Simulation summary

At the DFT (r2SCAN) level, columbite titanium(IV) oxide shows a 3d orbital population per Ti atom (occupied states) of 1.9, a Ti 3d-band center vs. VBM (occupied states) of -3.23 eV, a 2p orbital population per O atom (occupied states) of 4.9 and an O 2p-band center vs. VBM (occupied states) of -2.41 eV.

According to r2SCAN+rVV10, (C10H10N2)(C4O4) (P-1) has a 2p orbital population per N atom (occupied states) of 3.4 and a N 2p-band center vs. VBM (occupied states) of -6.48 eV.

According to r2SCAN+rVV10, Ba8NSe3S3 (R-3m) has a 5p orbital population per Ba atom (occupied states) of 6.0, an E_F-referenced center of mass of the occupied Ba 5p partial DOS of -14.16 eV, a 2p orbital population per N atom (occupied states) of 4.7, an E_F-referenced center of mass of the occupied N 2p partial DOS of -1.67 eV, a 4p orbital population per Se atom (occupied states) of 5.3 and an E_F-referenced center of mass of the occupied Se 4p partial DOS of -3.21 eV.

At the r2SCAN+U level, MnV(P2O7)2 (P1) shows a 2p orbital population per O atom (occupied states) of 5.0 and an O 2p-band center vs. VBM (occupied states) of -3.78 eV.

At the r2SCAN+rVV10 level, CsCuIn2Br8 (R-3) shows a 5p orbital population per In atom (occupied states) of 1.5, a 4p orbital population per Br atom (occupied states) of 5.4 and a Br 4p-band center vs. VBM (occupied states) of -3.11 eV.

At the DFT (r2SCAN) level, Cr3Fe (Cmmm) shows a 3d orbital population per Cr atom (occupied states) of 5.0, an E_F-referenced center of mass of the occupied Cr 3d partial DOS of -2.66 eV, a 3d orbital population per Fe atom (occupied states) of 6.6 and an E_F-referenced center of mass of the occupied Fe 3d partial DOS of -3.30 eV.

At the DFT (r2SCAN) level, CsBe2F5 (P4132) shows a 5p orbital population per Cs atom (occupied states) of 5.9, a Cs 5p-band center vs. VBM (occupied states) of -3.86 eV, a 2p orbital population per F atom (occupied states) of 5.6 and a F 2p-band center vs. VBM (occupied states) of -1.66 eV.

According to r2SCAN+U, Rb3SrNp2O9 (P3m1) has a 2p orbital population per O atom (occupied states) of 4.7 and an O 2p-band center vs. VBM (occupied states) of -1.74 eV.